Simulation summary

Formula & Space group & Functional & Shear modulus μ [GPa] & E-modulus [GPa] & Poisson coefficient & Density ρ [g/cc] & Inverse volume compressibility [GPa] & Universal anisotropy \\
\hline
Bi2 S3 Sn2 Te2 & P-3m1 & r2SCAN+rVV10 & 21.9 & 54.8 & 0.25 & 6.53 & 35.1 & 1.2 \\